Computed values

formula & space group & case & theory & remark & result \\
\hline
intermetallic Pt$_2$Ni & Cmcm, orthorhombic & - & r2SCAN & - & magnetic moment 0.5 μB per atom \\
cubic HfO$_2$(111)/WS$_2$ monolayer interface & - & - & r²SCAN+rVV10 & an idealized interface; this method failed its lab check & inverse interface capacitance with frozen ions 11.8 m²/F; added equivalent oxide thickness with frozen ions 4.1 Å \\
Co2C & Pnnm & -2.4% uniaxial strain along [100] & MACE-MPA-0 (machine-learned potential) & without LO-TO splitting & highest zone-center phonon 503 cm⁻¹ \\
Hf$_4$SnPbAs$_6$ (hafnium tin lead arsenide) & I$\bar{4}$2m, tetragonal & - & r2SCAN & - & density of states within about 0.4 eV of the Fermi level 0.386 states/eV per atom \\